First-principles data

Si7C (Amm2, orthorhombic); MACE-MPA-0 (machine-learned potential); volume of the unit cell (16 atoms) 283.4 Å³; volume per atom 17.71 Å³
Hf3SSe5 (P31m, trigonal); r2SCAN+D3(BJ); volume of the unit cell 222.1 Å³; number of atoms in the cell 9; volume per atom 24.68 Å³
Sr2HgAsSb (Cmc21); HSE06; volume of the unit cell 625.9 Å³; number of atoms in the cell 20
YAgS2 (P-3m1, trigonal); r²SCAN; volume of the unit cell 86.29 Å³; number of atoms in the cell 4
KRbS (P42/mmc); PBEsol; volume of the unit cell 211.4 Å³; number of atoms in the cell 6; volume per atom 35.23 Å³
Ti3NbAl2 (P4/mmm, tetragonal); PET-OMat-S (machine-learned potential); volume of the unit cell (Z = 1) 100.8 Å³
KAuBr2 (P-3m1, trigonal); PBE; volume of the unit cell 121.9 Å³; number of formula units Z 1
In5BN6 (P3m1, trigonal); PBE; volume of the unit cell 177.6 Å³; number of atoms in the cell 12; volume per atom 14.80 Å³
KNa7O4 (P3m1); PBEsol; volume of the unit cell 231.8 Å³; number of formula units Z 1
LaCu2Si2 (I4/mmm); r²SCAN; volume of the unit cell 170.3 Å³; number of formula units Z 2
CH8N4O4S (P-1); r2SCAN+D3(BJ); volume of the unit cell (36 atoms) 308.4 Å³
VMoMn (I4mm); r²SCAN; volume of the unit cell (6 atoms) 85.20 Å³
Fe2Co2Al7 (C2/m, monoclinic); BEEF-vdW (remark: doubtful); volume of the unit cell (Z = 2) 293.5 Å³; volume per atom 13.34 Å³
Hg3ZnTe4 (I-42m, tetragonal); r2SCAN+rVV10; volume of the unit cell 466.4 Å³; number of formula units Z 2
Ni2InSn2 (P3m1, trigonal); PBEsol; volume of the unit cell (5 atoms) 89.18 Å³
Mn2Au3Si (Cmcm, orthorhombic); r²SCAN; volume of the unit cell 393.1 Å³; number of formula units Z 4; volume per atom 16.38 Å³
Pb2B2O5 (P1); r2SCAN+rVV10; volume of the unit cell (27 atoms) 356.4 Å³
HfZrPtS6 (P3m1); rev-vdW-DF2; volume of the unit cell (9 atoms) 188.6 Å³
ScTaP (P4/nmm, tetragonal); MACE-MPA-0 (machine-learned potential); volume of the unit cell (6 atoms) 104.4 Å³
AgCd2AlSe4 (Pmn21); HSE06; volume of the unit cell 430.7 Å³; number of atoms in the cell 16; volume per atom 26.92 Å³
CsHO (Pnma, orthorhombic); HSE06; volume of the unit cell 232.5 Å³; number of formula units Z 4
Y2NbReN6 (Pc, monoclinic); r²SCAN; volume of the unit cell 245.0 Å³; number of atoms in the cell 20
V2Al (Fmmm); HSEsol; volume of the unit cell 160.4 Å³; number of atoms in the cell 12; volume per atom 13.37 Å³
TaRu2Al5 (I4/mmm, tetragonal); MACE-MPA-0 (machine-learned potential); volume of the unit cell 240.5 Å³; number of formula units Z 2
NbMnIr2 (P4/mmm, tetragonal); r²SCAN; volume of the unit cell (Z = 1) 59.20 Å³
InSb-I; GAM; volume of the unit cell 308.3 Å³; number of formula units Z 4
K2BrI (P4/mmm); r2SCAN0; volume of the unit cell (4 atoms) 161.4 Å³
Sc2InSb (R-3m, rhombohedral); HSE06; volume of the unit cell (hexagonal axes, Z = 3) 307.2 Å³
ScB12 (Fm-3m, cubic); PET-OMat-S (machine-learned potential); volume of the unit cell (Z = 4) 406.1 Å³
BaZn2Si2 (I4/mmm, tetragonal); BEEF-vdW; volume of the unit cell 209.6 Å³; number of atoms in the cell 10
Sr2SnFeO6 (Fm-3m, cubic); PBEsol; volume of the unit cell 488.3 Å³; number of atoms in the cell 40
VReFe4 (F-43m); LDA; volume of the unit cell (Z = 4) 263.7 Å³